Computed values

Au7Ag2 [P-31m], (10-10) surface, 8.6 Å film | r2SCAN+D4+SOC | work function: 4.69 eV
La<sub>2</sub>YPt<sub>4</sub>Ge<sub>3</sub> [#115] | r2SCAN | ħω_p (intraband, unscreened): 3.47 eV | minimum unscreened plasma energy over polarizations: 3.22 eV | first (lowest) plasmon energy: 13.77 eV | absorptance averaged over the solar spectrum in the opaque limit: 49 % | visible light transmittance of a 10 nm film: 33 % | width of the photon-energy range with hyperbolic dispersion: 0.00 eV
Sc<sub>4</sub>Rh<sub>7</sub>P<sub>6</sub> [#229] | r2SCAN | ΔE<sub>f</sub>: -1.19 eV/atom
La<sub>2</sub>CdSi<sub>2</sub> [#127] | r2SCAN | mean La Bader volume: 23.8 Å³ | mean Cd Bader volume: 27.6 Å³ | mean Si Bader volume: 25.8 Å³